Simulation summary

1. SrSi3O7 (P21): hybrid DFT (HSE06) net moment 0.00 μB/formula unit
2. Gd2Re2Al (Immm): DFT (r2SCAN) net moment 14.2 μB/formula unit
3. TlHgSeS (C2): r2SCAN+rVV10 total magnetization 0.00 μB per formula unit
4. K3Sb (P63/mmc): DFT (r2SCAN) magnetic moment per formula unit 0.00 μB